Compound & Space group & Functional & Remark & Result \\
\hline
corundum-type In2O3 & R-3c & LDA & - & unit cell volume (hexagonal axes, 30 atoms) 377.9 Å³ \\
Zr$_6$PdSe$_2$ & P-62m & PET-MAD-S 1.6 (machine-learned potential) & - & unit cell volume 180.8 Å³; number of formula units Z 1 \\
Fe2Pt2Ni5 & C2/m & PBEsol & - & unit cell volume 212.8 Å³; number of atoms in the cell 18 \\
Ge3Si & Pmn21 & r²SCAN & - & unit cell volume 176.3 Å³; number of formula units Z 2 \\
manganese monoselenide & Fm-3m & r²SCAN & not the ground state & unit cell volume 163.6 Å³; number of atoms in the cell 8 \\
Ba$_4$Ag & Pm-3m & r²SCAN+D3(BJ)-ATM & - & unit cell volume (Z = 1) 290.1 Å³ \\
fluorite-type lanthanum dihydride & - & PBEsol & - & unit cell volume 175.2 Å³; number of atoms in the cell 12; volume per atom 14.60 Å³ \\
chalcopyrite silver selenogallate & I-42d & HSE06 & - & unit cell volume (Z = 4) 402.6 Å³ \\
TiMo3 & Cmmm & r²SCAN & - & unit cell volume 125.8 Å³; number of atoms in the cell 8 \\
CaZrO3 & Pnma & r²SCAN & - & unit cell volume 277.7 Å³; number of formula units Z 4 \\
Co3Ni3Sn2 & Pm & MACE-MPA-0 (machine-learned potential) & - & unit cell volume (8 atoms) 104.0 Å³; volume per atom 13.00 Å³ \\
Zr4PtAu & P4/mmm & PBEsol & - & unit cell volume 119.8 Å³; number of atoms in the cell 6; volume per atom 19.97 Å³ \\